First-principles data

At the r2SCAN+rVV10 level, Ho2 Mg1 (Cmcm) shows a volume of the conventional unit cell (12 atoms) of 334.1 Å³. At the DFT (PBE) level, Ba3HfZrSnO9 (Amm2) shows a cell volume V of 445.5 Å³ and a number of atoms in the cell of 30. At the r2SCAN+D3(BJ)-ATM level, Ag1 Al1 Cd1 Se3 (Cm) shows a unit cell volume of 308.6 Å³ and a number of formula units Z of 2. According to MACE-MPA-0 (machine-learned potential), Lu2ScInN4 (I-4m2) has a conventional cell volume of 202.1 Å³, a number of formula units Z of 2 and a volume per atom of 12.63 Å³. According to DFT-LDA, ScB4N5 (I-4m2) has a conventional cell volume of 140.0 Å³ and a number of formula units Z of 2. According to CHGNet 0.3.0 (machine-learned potential), GaTaO4 (C2/m) has a cell volume V of 311.1 Å³ and a number of atoms in the cell of 24. At the DFT (PBEsol) level, Al2 Ni1 Ru1 (Fm-3m) shows a conventional cell volume of 200.2 Å³ and a number of atoms in the cell of 16. At the r2SCAN+rVV10 level, N4 Pd1 Sr8 (R-3m) shows a unit cell volume (hexagonal axes) of 1076 Å³ and a number of atoms in the cell of 39. At the r2SCAN+rVV10 level, Nb1 S4 Se4 Ti1 W2 (P-6m2) shows a cell volume of 240.3 Å³ and a number of atoms in the cell of 12. According to DFT (r2SCAN), Cd1 Hg2 Mg1 S4 (Pm) has a unit-cell volume of 200.0 Å³ and a number of formula units Z of 1. According to revPBE+D3, ytterbium monoarsenide (Fm-3m) has a volume of the conventional unit cell of 183.7 Å³ and a number of formula units Z of 4. At the DFT (PBEsol) level, K1 Na1 O4 Zn3 (Cm) shows a conventional cell volume (18 atoms) of 240.1 Å³. At the PET-OMat-S (machine-learned potential) level, α-copper indium selenide shows a conventional cell volume of 405.8 Å³, a number of atoms in the cell of 16 and a volume per atom of 25.36 Å³. At the DFT (r2SCAN) level, Co5 Fe12 Y2 (R-3m) shows a volume of the conventional unit cell (hexagonal axes) of 769.5 Å³ and a number of formula units Z of 3. At the DFT (r2SCAN) level, neodymium sesquitelluride (Pnma) shows a unit cell volume of 661.4 Å³ and a number of atoms in the cell of 20. According to AM05, iridium diboride (Pmmn) has a cell volume V of 56.30 Å³ and a number of atoms in the cell of 6.